Simulation summary

According to vdW-DF-cx, Au2CZr2 (space group #166) has a volume of the conventional unit cell (hexagonal axes, Z = 3) of 256.1 Å³.
At the GAM level, AgInMg5 (space group #123) shows a volume of the unit cell (Z = 1) of 160.9 Å³ and a volume per atom of 22.99 Å³.
At the r²SCAN+rVV10 level, BaSr2Cd3O6 (space group C2) shows a unit cell volume of 430.1 Å³, a number of atoms in the cell of 24 and a volume per atom of 17.92 Å³.
At the DFT-LDA level, Ta5W3 (space group #123) shows a unit cell volume of 131.9 Å³ and a number of formula units Z of 1.